{"formula": "MgCdSn2O4", "sg": "P3m1", "xc": "PET-OMat-S (machine-learned potential)", "conventional cell volume [Å³]": 294.6, "number of formula units Z": 2}
{"formula": "Nb6Ta2Ti", "sg": "C2/m, no. 12", "xc": "DFT-PBEsol", "unit-cell volume (18 atoms) [Å³]": 313.6, "volume per atom [Å³]": 17.42}
{"formula": "Ba4Pd4Li3AgZn4", "sg": "R3m", "xc": "DFT (r2SCAN)", "conventional cell volume (hexagonal axes) [Å³]": 1180, "number of formula units Z": 3}
{"formula": "white tin (elemental tin)", "xc": "MS2", "volume of the unit cell [Å³]": 106.5, "number of atoms in the cell": 4}
{"formula": "Co7Li6", "sg": "P6/m, no. 175", "xc": "DFT (r2SCAN)", "cell volume (13 atoms) [Å³]": 161.2}
{"formula": "TlLu3C", "sg": "Pm-3m, no. 221", "xc": "DFT (LDA)", "unit cell volume (5 atoms) [Å³]": 101.0}
{"formula": "Hf3N4", "sg": "R-3m", "xc": "DFT (r2SCAN)", "conventional cell volume (hexagonal axes, Z = 3) [Å³]": 249.7, "volume per atom [Å³]": 11.89}
{"formula": "zinc fluorotitanate", "sg": "Fm-3m, no. 225", "xc": "DFT (r2SCAN)", "conventional cell volume [Å³]": 466.5, "number of formula units Z": 4, "volume per atom [Å³]": 14.58}